Simulation summary

[r2SCAN] CuMgAs2O7 (P21/c): isochoric specific heat at 298 K = 0.567 J/(g K)
[r2SCAN+rVV10] K2YPuS4 (P2/m): energy above hull = 2 meV/atom, cohesive energy = 4.86 eV/atom, density = 4.28 g/cm³, formation energy with spin-orbit coupling = -2.079 eV/atom
[r2SCAN+rVV10] Sn2As2Te5 (P-3m1): hole mass (in the ab plane) = 0.090 m_e, hole mass (along c) = 0.18 m_e
[r2SCAN] Zn4Ni2Ti5 (Pbam, orthorhombic): states at the Fermi level per eV per atom of its element (Ti 3d) = 0.98, states at the Fermi level per eV per atom of its element (Ni 3d) = 0.40, states at the Fermi level per eV per atom of its element (Zn 3d) = 0.016
[SevenNet-l3i5+D3(BJ) (machine-learned potential)] rock-salt CdS (Fm-3m, cubic), (110) biaxial strain, ε_∥ = -4.5%, ε_⊥ = 0: energy relative to the unstrained cell = 50.22 meV/atom, mean in-plane stress, positive in tension = -10.01 GPa
[r2SCAN] Ga4Co2Y3 (C2/m, monoclinic): net magnetic moment = 0.0 μB per atom
[r2SCAN] MgCu2 (P63/mmc): width of the hyperbolic range of photon energy = 0.00 eV, chroma C* = 7, lightness L* = 90, redness a* = 0.00, yellowness b* = 7, least plasma energy over polarisations = 6.46 eV
[PBEsol+DMFT] MnInI3, film, in (110) orientation,, ~8 Å thick, indexed on the ordered crystal's axes, outermost I replaced by Br: theoretical band gap = 3.3 eV
[HSE06] Ge2Bi2Se5, two-dimensional crystal, strained +0.5% along both in-plane axes: electron affinity = 4.9 eV
[G0W0 from r2SCAN] KGeO5P (Pna2_1, orthorhombic): least direct gap by G0W0 from r2SCAN = 6.96 eV, excess of the least direct gap over the band gap by G0W0 from r2SCAN = 0.00 eV
[HSE06] Be-for-Ga/In substitution at the TiN(001)/In0.5Ga0.5As(001) heterointerface, 1.44 × 10¹⁴ atoms per square centimeter (remark: the reference site may not be converged; an idealized interface; the same calculation in r2SCAN failed its lab check on Si and Ge): segregation energy (from the interior of In0.5Ga0.5As) = -0.47 eV
[r2SCAN+U and HSE06] VInCaF6 (P312, trigonal): largest shear thickness coupling k2 = 24.5 %, largest clamped film e31f = 0.86 C/m², largest harvesting figure = 8.1 GPa